Mn3OF5 (P1) / r2SCAN+U / distance between the nearest manganese and oxygen atoms 1.82 Å / distance between the nearest manganese and fluorine atoms 1.97 Å
Sr4Se3S (R-3m), substitutional lanthanum impurity at the strontium site (LaSr), site 6c at 0 0 0.38, in the growth that favours it most / r2SCAN+rVV10 with HSE06 band edges (remark: further charges may be stable) / defect formation energy at mid-gap -0.73 eV
VTe2–h-BN monolayer interface / r2SCAN+rVV10 / unrelaxed work of separation W_sep 0.265 J/m² / interfacial spacing 3.67 Å / contact work function 4.848 eV / vacuum-level shift ΔE_vac upon sheet adsorption -0.191 eV
ZrHfO4 (Pc), aluminum–vacancy complex (AlHf–VO), an ordered alloy / DFT-HSE06 (remark: the host may rearrange around Al_Hf(+1)) / Eb (Fermi level at the host's own trapped hole's level, positive means attraction) 0.56 eV
ZrNiP (P63/mmc) / DFT-r2SCAN / L* (CIELAB colour) 71 / color coordinate a* 0.00 / CIELAB b* 3 / chroma (C*ab) 3
NaPd3Se4 (Pm-3n) / DFT-r2SCAN / net magnetic moment μ 0.00 Bohr magnetons per atom
HfSiO4 with a crystalline MoN overlayer, with 7 O/nm² at the interface / DFT-r2SCAN (remark: a learned potential made the glass; this method failed its lab check) / effective gate work function φm,eff 5.829 eV
chalcopyrite MgSiN2 (110) / DFT-r2SCAN / surface ionisation energy 5.48 eV
ZnCa2Ba (P4/mmm) / DFT-PBEsol / mean atomic volume 35.2 Å³ per atom
Zn7CdS6Se2 (P3m1) / Stillinger-Weber (force field) / bulk modulus B0 81 GPa
Sn2La6C (Fm-3m) / DFT-r2SCAN / La quadrupolar asymmetry parameter ηQ 0.02
amorphous Si48C24B17N11 at 2.307 g/cm³ / r2SCAN+rVV10 (remark: a learned potential made the glass; this method failed its lab check; its conductivities tend to be low) / κAF(300 K) 0.855 W/m·K / thermal diffusivity D at T = 300 K 0.471 mm²/s